First-principles data

We ran r2SCAN+rVV10 on a-Ge0.74Bi0.2Al0.06O1.87 (remark: a learned potential made the glass) and found that its average Born effective charge of Al is 2.77 e, its average Born effective charge of Bi is 3.74 e, its average Born effective charge of Ge is 3.36 e and its average Born effective charge of O is -1.82 e. We ran r2SCAN+rVV10 on a-Sn0.58Zn0.23In0.19O1.68 (remark: a learned potential made the glass) and found that its average Born effective charge of In is 3.37 e, its average Born effective charge of O is -2.07 e, its average Born effective charge of Sn is 4.01 e and its average Born effective charge of Zn is 2.23 e. We ran r2SCAN+rVV10 on a-Ge0.31Si0.35Se0.34 (remark: a learned potential made the glass) and found that its average Born effective charge of Ge is 0.66 e, its average Born effective charge of Se is -1.67 e and its average Born effective charge of Si is 1.08 e. We ran r2SCAN+rVV10 on a-Zn0.4Ga0.24Si0.21Sn0.15O1.48 (remark: a learned potential made the glass) and found that its average Born effective charge of Ga is 2.90 e, its average Born effective charge of O is -1.90 e, its average Born effective charge of Si is 3.26 e, its average Born effective charge of Sn is 3.86 e and its average Born effective charge of Zn is 2.13 e. We ran r2SCAN+rVV10 on a-Sn0.05Ge0.19Se0.76 (remark: a learned potential made the glass) and found that its average Born effective charge of Ge is 2.34 e, its average Born effective charge of Se is -0.77 e and its average Born effective charge of Sn is 2.82 e. When an amorphous solid of 32.9% BaO, 13.3% Bi2O3, 53.8% SiO2 by moles is calculated with r2SCAN+rVV10 (remark: a learned potential made the glass), the average Born effective charge of Ba is 2.73 e, the average Born effective charge of Bi is 3.58 e, the average Born effective charge of O is -1.97 e and the average Born effective charge of Si is 3.18 e.